Simulation summary

CaCu3Tc4O12 [Im-3] was studied in r²SCAN+U, where its calculated min. direct gap equals 0.87 eV.
Within r²SCAN, YFeNi [Imma, #74] is found to have an interband contribution to ε2 at 3 eV of 15 and an interband contribution to ε2 at 5 eV of 7.0.
Within r²SCAN+rVV10, R-3m Sb (01-15)/I4/mmm Mn2Au (110) is found to have a work per unit area to separate the interface into two free surfaces of 1.17 J m-2, a minimum atom–atom distance between film and substrate of 2.64 Å and a Φ(Sb) − Φ(Mn2Au) of -0.494 eV.
Within r²SCAN, ZnTiN2 [R-3m, #166] is found to have a volume per atom of 10 A^3/atom.